Calculations on gadolinium scandium sulfide (GdScS3) in Pnma with vdW-DF2 yield a unit cell volume of 461.6 Å³, a number of atoms in the cell of 20 and a volume per atom of 23.08 Å³.

Calculations on L12 AuCu3 in Pm-3m with PET-OMAD-S (machine-learned potential) yield a unit-cell volume of 51.11 Å³ and a number of atoms in the cell of 4.